{"compound": "LaAu4AgGa2", "space_group": "R-3m", "method": "DFT-r2SCAN", "unit-cell volume (hexagonal axes, 24 atoms) [Å³]": 481.8, "volume per atom [Å³]": 20.07}
{"compound": "Cu3In3Pb2Sn", "space_group": "P3m1", "method": "DFT-r2SCAN", "volume of the conventional unit cell [Å³]": 202.0, "number of formula units Z": 1}
{"compound": "RuV2O6", "space_group": "P42/mnm", "method": "r2SCAN+U", "volume of the unit cell (18 atoms) [Å³]": 182.0}
{"compound": "Li4Ag2Te3", "space_group": "P-3m1", "method": "r2SCAN+D4", "volume of the unit cell (9 atoms) [Å³]": 208.8, "volume per atom [Å³]": 23.20}